Computed values

Q: What does optPBE-vdW give for YZr2Al (P4/mmm)?
A: The unit-cell volume is 91.18 Å³ and the number of atoms in the cell is 4.

Q: What does DFT (PBEsol) give for CaAl2Si2-type BaCd2As2 (P-3m1, trigonal)?
A: The unit-cell volume is 133.1 Å³ and the number of formula units Z is 1.

Task: estimate the r²SCAN+rVV10 result for orthorhombic As1 B2 Ga1 N2 (Fmm2, orthorhombic).
Answer: unit-cell volume 294.9 Å³ and number of atoms in the cell 24

Q: What does DFT (r2SCAN) give for trigonal La1 Pd2 Sb2 Zr1 (P-3m1, trigonal)?
A: The unit-cell volume (Z = 1) is 136.0 Å³.